Calculated properties

crystal & symmetry & case & functional & remark & double acceptor level (−2/−1) above E_v [eV] & double acceptor level (−2/−1) below E_c [eV] \\
\hline
CdIn4P4Se & R3m & cadmium-site vacancy (VCd) & r²SCAN+rVV10 with HSE06 band edges & further charges may be stable & 0.67 & 0.58 \\